r2SCAN+rVV10 run on InBa3Se4Br (space group #140), at 300 K finished: force from third-order IFCs as % of that from second-order IFCs at classical thermal displacements = 21, Γ_4ph as a percentage of Γ_total for heat-carrying phonons = 24, off-diagonal contribution to lattice thermal conductivity in percent = 38
DFT (r2SCAN) run on BiP3O9 (space group #14), at 600 K finished: force from third-order IFCs as % of that from second-order IFCs at classical thermal displacements = 18
r2SCAN+rVV10 run on Ga2Mg2Se3S2 (space group #164), at 300 K finished: force from third-order IFCs as % of that from second-order IFCs at classical thermal displacements = 20, Γ_4ph as a percentage of Γ_total for heat-carrying phonons = 7, off-diagonal contribution to lattice thermal conductivity in percent = 2
r2SCAN+rVV10 run on CaCl2-type CaBr2 (space group #58), at 300 K finished: force from third-order IFCs as % of that from second-order IFCs at classical thermal displacements = 26, Γ_4ph as a percentage of Γ_total for heat-carrying phonons = 23, off-diagonal contribution to lattice thermal conductivity in percent = 7
DFT (r2SCAN) run on orthorhombic ZrSrO3 (space group #62), at 300 K finished: force from third-order IFCs as % of that from second-order IFCs at classical thermal displacements = 14, Γ_4ph as a percentage of Γ_total for heat-carrying phonons = 11, off-diagonal contribution to lattice thermal conductivity in percent = 15
r2SCAN+rVV10 run on Sc2Se3 (space group #11), at 300 K finished: force from third-order IFCs as % of that from second-order IFCs at classical thermal displacements = 18, Γ_4ph as a percentage of Γ_total for heat-carrying phonons = 5, off-diagonal contribution to lattice thermal conductivity in percent = 3
r2SCAN+rVV10 run on SrCaSb (space group I4/mmm), at 600 K finished: force from third-order IFCs as % of that from second-order IFCs at classical thermal displacements = 23, Γ_4ph as a percentage of Γ_total for heat-carrying phonons = 17, off-diagonal contribution to lattice thermal conductivity in percent = 7
DFT (r2SCAN) run on SrAs2O6 (space group #193), at 600 K finished: force from third-order IFCs as % of that from second-order IFCs at classical thermal displacements = 16, Γ_4ph as a percentage of Γ_total for heat-carrying phonons = 6, off-diagonal contribution to lattice thermal conductivity in percent = 7
DFT (r2SCAN) run on TiFeRhAl (space group F-43m), at 300 K finished: force from third-order IFCs as % of that from second-order IFCs at classical thermal displacements = 9, Γ_4ph as a percentage of Γ_total for heat-carrying phonons = 4, off-diagonal contribution to lattice thermal conductivity in percent = 0.00
DFT (r2SCAN) run on VMg2Y3S8 (space group #166), at 300 K finished: force from third-order IFCs as % of that from second-order IFCs at classical thermal displacements = 19, Γ_4ph as a percentage of Γ_total for heat-carrying phonons = 7, off-diagonal contribution to lattice thermal conductivity in percent = 5
r2SCAN+rVV10 run on vacancy-ordered double perovskite PtCs2Cl6, at 300 K finished: force from third-order IFCs as % of that from second-order IFCs at classical thermal displacements = 20, Γ_4ph as a percentage of Γ_total for heat-carrying phonons = 16, off-diagonal contribution to lattice thermal conductivity in percent = 8
r2SCAN+rVV10 run on InNaK2P2 (space group #72), at 300 K finished: force from third-order IFCs as % of that from second-order IFCs at classical thermal displacements = 23, Γ_4ph as a percentage of Γ_total for heat-carrying phonons = 10, off-diagonal contribution to lattice thermal conductivity in percent = 7